First-principles data

r²SCAN+U predicts that the (110) rocksalt MnO surface (MnO termination above MnO) has an E_surf of 1.63 J/m2.

DFT (r2SCAN) predicts that the (311̄) LuYVMnC₃ surface in Cm has an E_surf of 1.35 J/m2.